{"formula": "GaTiSbO6", "sg": "P42nm, No. 102", "case": "p-type transport", "xc": "r2SCAN+SOC", "S at carrier concentration 1e+18 cm⁻³ and T = 300 K [μV/K]": 550, "S at carrier concentration 1e+19 cm⁻³ and T = 300 K [μV/K]": 354, "S at carrier concentration 1e+20 cm⁻³ and T = 300 K [μV/K]": 169, "S at carrier concentration 1e+21 cm⁻³ and T = 300 K [μV/K]": 44}
{"formula": "Pb4Zr3TiO12", "sg": "P1, No. 1", "case": "electron carriers", "xc": "r2SCAN+SOC", "S at carrier concentration 1e+18 cm⁻³ and T = 300 K [μV/K]": -575, "S at carrier concentration 1e+19 cm⁻³ and T = 300 K [μV/K]": -381, "S at carrier concentration 1e+20 cm⁻³ and T = 300 K [μV/K]": -211, "S at carrier concentration 1e+21 cm⁻³ and T = 300 K [μV/K]": -79}
{"formula": "In2Ga3As3S3", "sg": "Pmm2, No. 25", "case": "electron carriers", "xc": "HSE06+SOC", "S at carrier concentration 1e+18 cm⁻³ and T = 300 K [μV/K]": -242, "S at carrier concentration 1e+19 cm⁻³ and T = 300 K [μV/K]": -87, "S at carrier concentration 1e+20 cm⁻³ and T = 300 K [μV/K]": -32}
{"formula": "wurtzite-derived Mg2PN3", "case": "electron carriers", "xc": "r2SCAN+SOC", "S at carrier concentration 1e+18 cm⁻³ and T = 300 K [μV/K]": -375, "S at carrier concentration 1e+19 cm⁻³ and T = 300 K [μV/K]": -187, "S at carrier concentration 1e+20 cm⁻³ and T = 300 K [μV/K]": -60, "S at carrier concentration 1e+21 cm⁻³ and T = 300 K [μV/K]": -47}
{"formula": "ZrSiTe", "sg": "P4/nmm, No. 129", "case": "electron carriers", "xc": "HSE06+SOC", "S at carrier concentration 1e+18 cm⁻³ and T = 300 K [μV/K]": -5, "S at carrier concentration 1e+19 cm⁻³ and T = 300 K [μV/K]": -5, "S at carrier concentration 1e+20 cm⁻³ and T = 300 K [μV/K]": -5}
{"formula": "zircon-type ThGeO4", "case": "p-type transport", "xc": "HSE06+SOC", "S at carrier concentration 1e+18 cm⁻³ and T = 300 K [μV/K]": 713, "S at carrier concentration 1e+19 cm⁻³ and T = 300 K [μV/K]": 515, "S at carrier concentration 1e+20 cm⁻³ and T = 300 K [μV/K]": 320, "S at carrier concentration 1e+21 cm⁻³ and T = 300 K [μV/K]": 143}
{"formula": "YRh3Si2", "sg": "P6/mmm", "case": "holes", "xc": "r2SCAN+SOC", "remark": "The undoped crystal's own electrons and holes change the coefficient by 10 μV/K or more up to 10²¹ per cm³ at 300 K, up to 10²¹ at 600 K and up to 10²¹ at 900 K, and the second set's often at heavier doping and lower temperature too. Those values, of which some even have their sign reversed, hang on the overlap, and on giving electrons and holes the same relaxation time. HSE06 gives these bands no gap", "S at carrier concentration 1e+18 cm⁻³ and T = 300 K [μV/K]": -3, "S at carrier concentration 1e+19 cm⁻³ and T = 300 K [μV/K]": -3, "S at carrier concentration 1e+20 cm⁻³ and T = 300 K [μV/K]": -3, "S at carrier concentration 1e+21 cm⁻³ and T = 300 K [μV/K]": 0}
{"formula": "NbO2I", "sg": "Pnma, No. 62", "case": "electron carriers", "xc": "HSE06+SOC", "S at carrier concentration 1e+18 cm⁻³ and T = 300 K [μV/K]": -496, "S at carrier concentration 1e+19 cm⁻³ and T = 300 K [μV/K]": -302, "S at carrier concentration 1e+20 cm⁻³ and T = 300 K [μV/K]": -130, "S at carrier concentration 1e+21 cm⁻³ and T = 300 K [μV/K]": -78}
{"formula": "ReGaSi", "sg": "P4/nmm, No. 129", "case": "p-type transport", "xc": "HSE06+SOC", "S at carrier concentration 1e+18 cm⁻³ and T = 300 K [μV/K]": 430, "S at carrier concentration 1e+19 cm⁻³ and T = 300 K [μV/K]": 240, "S at carrier concentration 1e+20 cm⁻³ and T = 300 K [μV/K]": 80, "S at carrier concentration 1e+21 cm⁻³ and T = 300 K [μV/K]": 20}
{"formula": "MgZnO2", "sg": "Pna21, No. 33", "case": "electron carriers", "xc": "r2SCAN+SOC", "S at carrier concentration 1e+18 cm⁻³ and T = 300 K [μV/K]": -344, "S at carrier concentration 1e+19 cm⁻³ and T = 300 K [μV/K]": -161, "S at carrier concentration 1e+20 cm⁻³ and T = 300 K [μV/K]": -45}
{"formula": "Cs2CO3", "sg": "Pnma, No. 62", "case": "p-type transport", "xc": "HSE06+SOC", "remark": "The holes are so heavy that they may hop rather than move in bands, which the calculation assumes", "S at carrier concentration 1e+18 cm⁻³ and T = 300 K [μV/K]": 774, "S at carrier concentration 1e+19 cm⁻³ and T = 300 K [μV/K]": 576, "S at carrier concentration 1e+20 cm⁻³ and T = 300 K [μV/K]": 378, "S at carrier concentration 1e+21 cm⁻³ and T = 300 K [μV/K]": 180}
{"formula": "elpasolite Cs2NaErCl6", "case": "electron carriers", "xc": "HSE06", "S at carrier concentration 1e+18 cm⁻³ and T = 300 K [μV/K]": -638, "S at carrier concentration 1e+19 cm⁻³ and T = 300 K [μV/K]": -441, "S at carrier concentration 1e+20 cm⁻³ and T = 300 K [μV/K]": -248, "S at carrier concentration 1e+21 cm⁻³ and T = 300 K [μV/K]": -94}